Calculated properties

r²SCAN gives orthorhombic Ga4Hf4LuAs [Pmmn, No. 59] a net magnetic moment of 0.00 μB per formula unit.

optB86b-vdW gives tetragonal Ir4FeLa2Ge3 [P-4m2, No. 115] (remark: not the ground state) a magnetic moment of 2.33 μB per formula unit.

r²SCAN gives orthorhombic Co5Mo [Cmmm, No. 65] (remark: another spin order may be lower) a net moment of 6.02 μB/formula unit.

r²SCAN gives CsVCl3 [P63/mmc] (remark: doubtful: the run may have ended in a false, metastable or unconverged electronic or spin state; other calculations of this phase find no net moment) a magnetic moment of 2.2 μB/formula unit.